DFT results

Q: What does HSE06 hybrid DFT give for GeNiZr half-Heusler?
A: The theoretical smallest direct gap is 1.43 eV and the theoretical band gap with SOC is 0.81 eV.

Task: estimate the HSE06 hybrid DFT result for DyRb<sub>2</sub>S<sub>4</sub>Tb in P2/m (remark: 4f levels left out).
Answer: theoretical smallest direct gap 3.18 eV

Task: estimate the HSE06 hybrid DFT result for C<sub>2</sub>H<sub>5</sub>N<sub>4</sub>O<sub>3</sub>PZn in P2<sub>1</sub>/c.
Answer: theoretical smallest direct gap 6.13 eV and theoretical band gap with SOC 6.10 eV

Task: estimate the HSE06 hybrid DFT result for Al<sub>4</sub>As<sub>2</sub>Se<sub>3</sub> in Imm2.
Answer: theoretical smallest direct gap 2.15 eV and theoretical band gap with SOC 2.14 eV

Q: What does r2SCAN meta-GGA give for Be<sub>2</sub>O<sub>15</sub>Rb<sub>2</sub>Si<sub>6</sub> in Cmc2<sub>1</sub>?
A: The theoretical smallest direct gap is 5.70 eV.

Q: What does r2SCANh give for Ba2ZnSi2O7 in C2/c?
A: The theoretical smallest direct gap is 5.83 eV.

Task: estimate the HSE06 hybrid DFT result for C16H16N2O2S in P-1.
Answer: theoretical smallest direct gap 3.36 eV and theoretical band gap with SOC 3.20 eV

Task: estimate the HSE06 hybrid DFT result for Sc6PoO12 in R-3.
Answer: theoretical smallest direct gap 3.39 eV, theoretical band gap with SOC 3.43 eV and theoretical minimum direct band gap with spin-orbit coupling 3.43 eV

Task: estimate the HSE06 hybrid DFT result for NaSb in P21/c.
Answer: theoretical smallest direct gap 1.11 eV, theoretical band gap with SOC 0.89 eV and theoretical minimum direct band gap with spin-orbit coupling 1.08 eV
Experiment gives it a band gap of 0.8 eV (monoclinic, approximate) and a band gap of 0.82 eV.

Q: What does GW (G0W0 from r2SCAN) give for AgBaFTe in P4/nmm?
A: The theoretical smallest direct gap is 2.82 eV, the quasi-particle pole strength at the valence band top is 0.79, the CBM quasiparticle weight Z is 0.81, the theoretical band gap with SOC is 2.61 eV and the theoretical minimum direct band gap with spin-orbit coupling is 2.61 eV.

Q: What does r2SCAN+rVV10 give for HSbSe<sub>2</sub> in Pnma?
A: The theoretical smallest direct gap is 1.69 eV and the theoretical band gap with SOC is 1.48 eV.

Q: What does r2SCAN+U give for BaCaFe<sub>4</sub>O<sub>7</sub> in Cc?
A: The theoretical smallest direct gap is 1.70 eV.

Q: What does HSE06 hybrid DFT give for BaSrCe2O6 in P21/m?
A: The theoretical smallest direct gap is 4.17 eV.

Task: estimate the HSE06 hybrid DFT result for C<sub>11</sub>H<sub>14</sub>N<sub>4</sub> in P-1.
Answer: theoretical smallest direct gap 4.39 eV and theoretical band gap with SOC 4.38 eV

Q: What does HSE06 hybrid DFT give for Sr3B2S6 in C2/c?
A: The theoretical smallest direct gap is 3.29 eV.

Q: What does HSE06 hybrid DFT give for CdCl<sub>6</sub>FeK<sub>2</sub> in P-1?
A: The theoretical smallest direct gap is 3.55 eV.

Task: estimate the PBE0 result for zinc-blende CdS in F-43m.
Answer: theoretical smallest direct gap 2.74 eV
In experiments on it, the band gap is 2.4 eV (sphalerite).

Task: estimate the r2SCAN meta-GGA result for rhodochrosite (MnCO3) in R-3c.
Answer: theoretical smallest direct gap 3.52 eV

Q: What does HSE06 hybrid DFT give for Ba6CoSc2Ta3O18 in R-3m?
A: The theoretical smallest direct gap is 4.56 eV and the theoretical band gap with SOC is 4.49 eV.

Q: What does HSE06 hybrid DFT give for huntite-type gadolinium gallium borate?
A: The theoretical smallest direct gap is 6.96 eV.

Q: What does HSE06 hybrid DFT give for C<sub>6</sub>H<sub>2</sub>BrF<sub>3</sub> in Pc?
A: The theoretical smallest direct gap is 5.29 eV and the theoretical band gap with SOC is 5.27 eV.

Q: What does HSE06 hybrid DFT give for AuF<sub>6</sub>O<sub>3</sub>Ru<sub>2</sub> in Cm?
A: The theoretical smallest direct gap is 2.12 eV.

Q: What does HSE06 hybrid DFT give for C3H7CoNO7 in P212121?
A: The theoretical smallest direct gap is 4.80 eV.

Task: estimate the HSE06 hybrid DFT result for HgP<sub>2</sub> in P6<sub>3</sub>/mmc.
Answer: theoretical smallest direct gap 0.51 eV

Q: What does HSE06 hybrid DFT give for ClLa<sub>3</sub>O<sub>8</sub>Si<sub>2</sub> in C2/c?
A: The theoretical smallest direct gap is 6.92 eV and the theoretical band gap with SOC is 6.83 eV.

Task: estimate the HSE06 hybrid DFT result for C<sub>16</sub>H<sub>16</sub>NO<sub>2</sub>Ru in P-1.
Answer: theoretical smallest direct gap 3.43 eV and theoretical band gap with SOC 3.42 eV

Task: estimate the r2SCAN+rVV10 result for S<sub>3</sub>SeW<sub>2</sub> in Pm.
Answer: theoretical smallest direct gap 1.76 eV and theoretical band gap with SOC 0.99 eV

Q: What does HSE06 hybrid DFT give for NaCl-type ytterbium monosulfide?
A: The theoretical smallest direct gap is 1.25 eV.

Task: estimate the HSE06 hybrid DFT result for Ag<sub>2</sub>Cs<sub>3</sub>HO<sub>14</sub>P<sub>4</sub> in P-1.
Answer: theoretical smallest direct gap 2.41 eV

Task: estimate the HSE06 hybrid DFT result for F<sub>5</sub>GaMg in C222<sub>1</sub>.
Answer: theoretical smallest direct gap 8.44 eV and theoretical band gap with SOC 8.33 eV

Q: What does HSE06 hybrid DFT give for silver gallium sulfide (AgGaS<sub>2</sub>) in P6<sub>3</sub>/mmc?
A: The theoretical smallest direct gap is 0.95 eV.
Measurements on AgGaS2 (I-42d) find a band gap of 2.67 eV.

Q: What does HSE06 hybrid DFT give for C<sub>10</sub>H<sub>12</sub>La<sub>2</sub>O<sub>16</sub> in P2<sub>1</sub>/c?
A: The theoretical smallest direct gap is 5.55 eV and the theoretical band gap with SOC is 5.53 eV.